Calculated properties

- CaGe2O5 (010)/rhombohedral Al2O3 (01-12) interface, fit 2: r2SCAN+rVV10 work of separation 1.31 J/m², shortest distance across 1.80 Å, interface dipole -0.184 eV
- PtCoO2 (0001)/LiTl (100) interface, fit 4: r2SCAN+rVV10 work of separation 4.03 J/m², shortest distance across 1.85 Å, contact potential 5.13 eV
- Fddd TiGe2(111) on I4/mmm TiAl3(101): r2SCAN+rVV10 work of separation 3.11 J/m², shortest distance across 2.45 Å, contact potential -0.03 eV
- HoTe (100)/NdSb (100) interface, fit 2: r2SCAN+rVV10 work of separation 1.58 J/m², shortest distance across 3.01 Å, contact potential -1.05 eV
- Mo(110) on SrVO3(110) (cubic perovskite structure): r2SCAN+rVV10 work of separation 2.27 J/m², work of adhesion (at most twice the metal's surface energy) 2.27 J/m², contact angle 109 degrees, spacing 1.37 Å
- AgAlSe2 (110)/RbHoO2 (10-11) interface: r2SCAN+rVV10 work of separation 1.39 J/m², shortest distance across 1.73 Å, interface dipole 3.32 eV
- Pm-3m HoRh(100) on F-43m BAs(100), fit 2: r2SCAN+rVV10 (remark: this method failed a lab check: work of separation) work of separation 3.74 J/m²
- AlInN2 (100) [wurtzite (11-20)]/ZnAs2 (100) interface: r2SCAN+rVV10 work of separation 1.27 J/m², shortest distance across 1.97 Å, interface dipole -0.66 eV